Formula	Symmetry	Method	Result
Sr5Ca2Sn3N2	Cmmm	r2SCAN	unit cell volume (24 atoms) 662.2 Å³
LiPdAgSb	F-43m	r2SCAN	unit cell volume (Z = 4) 274.1 Å³; volume per atom 17.13 Å³
NpCo2GeC	Cmcm	r2SCAN	unit cell volume 275.6 Å³; number of formula units Z 4
α-Rb2Te	Pnma	PET-OMat-S (machine-learned potential)	unit cell volume 575.8 Å³; number of formula units Z 4